Formula  Space group  Functional  Mean plasma frequency [eV]
Cs2Rh2AuBi2  I4/mmm  r2SCAN, from the Fermi surface  2.43
Y2Mo3Sn4  #71  PBEsol, from the Fermi surface  2.85
Ca2Pd2In  #15  r2SCAN+rVV10, from the Fermi surface  2.89
B2 ScRu  -  r2SCAN+rVV10, from the Fermi surface  7.70
Ca2LaPd2  R-3  r2SCAN, from the Fermi surface  1.91
Mg2Ir5B2As  P4/mbm  r2SCAN, from the Fermi surface  4.15
Ta2Ru3RhB4  P1  PBE, from the Fermi surface  1.76
Nb4NiSi  P4/mcc  r2SCAN, from the Fermi surface  2.66
NiTa2S5  #63  r2SCAN+rVV10, from the Fermi surface  0.61
Pt2Cu7Al7  #12  r2SCAN, from the Fermi surface  4.68
tantalum triselenide  #11  r2SCAN+rVV10, from the Fermi surface  1.07
HfBe4Zn  P-6m2  PBE, from the Fermi surface  3.37